Calculated properties

We ran r2SCAN on tetragonal Pt₂AgIn (P4/mmm) and found that its frequency of the lowest Γ-point optical mode (negative values denote imaginary frequencies) is 89.06 1/cm.
When tetragonal MgCd₂HgTe₄ (P4̄2m) (at 1 GPa) is calculated with HSE06, the frequency of the lowest Γ-point optical mode (negative values denote imaginary frequencies) is 26.19 1/cm.
When rhombohedral CdPb₂Zn₂Se₅ (R3m) (on the lattice of CdHg2Zn2Se5) is calculated with PBEsol, the frequency of the lowest Γ-point optical mode (negative values denote imaginary frequencies) is -39.05 1/cm.
We ran PBEsol on Cd3Mg2SeTe4 (I-4m2) (at 2 GPa) and found that its frequency of the lowest Γ-point optical mode (negative values denote imaginary frequencies) is 26.61 1/cm.
When Hf2MoCu (P4/mmm) is calculated with PET-MAD-S 1.6 (machine-learned potential), the frequency of the lowest Γ-point optical mode (negative values denote imaginary frequencies) is 75.87 1/cm.
When Pb2ZnOsO6 (I4/m) is calculated with MACE-MPA-0 (machine-learned potential), the frequency of the lowest Γ-point optical mode (negative values denote imaginary frequencies) is -93.23 1/cm.
We ran r2SCAN on trigonal CoBi₂O₆ (P3̄1m) (+2.4% uniaxial strain along [0001], other dimensions held) and found that its frequency of the lowest Γ-point optical mode (negative values denote imaginary frequencies) is 37.78 1/cm.
When monoclinic HgSc₂Se₂Te₂ (C2) is calculated with r2SCAN, the frequency of the lowest Γ-point optical mode (negative values denote imaginary frequencies) is 23.99 1/cm, the average ε∞ is 7.074 and the direction-averaged n(0) is 2.660.
We ran PBEsol on hexagonal SnMg₂F₆ (P6̄2m) (+1% uniaxial strain along [0001]) and found that its frequency of the lowest Γ-point optical mode (negative values denote imaginary frequencies) is 64.41 1/cm, its average ε∞ is 2.578, its direction-averaged n(0) is 1.605 and its refractive index difference ne − no is 0.028.
We ran CHGNet 0.3.0 (machine-learned potential) on rhombohedral BaSc₂FeO₆ (R3̄) and found that its frequency of the lowest Γ-point optical mode (negative values denote imaginary frequencies) is -41.94 1/cm.
When cubic Ca₂ScNbO₆ (Fm3̄m) is calculated with BEEF-vdW, the frequency of the lowest Γ-point optical mode (negative values denote imaginary frequencies) is -216.1 1/cm.
When tetragonal In₄GeS₃ (I4/mmm) is calculated with PET-MAD-S 1.6 (machine-learned potential), the frequency of the lowest Γ-point optical mode (negative values denote imaginary frequencies) is 31.88 1/cm.